Simulation summary

* NbO2 (P21/c, no. 14), at 600 K: DFT-r2SCAN frequency below which heat is carried (50%) 90 cm-1, frequency below which heat is carried (90%) 278 cm-1
* Zr6SiBi2 (P-62m, no. 189): DFT-r2SCAN permittivity at 633 nm (ε1) -4.1, permittivity at 633 nm (ε2) 25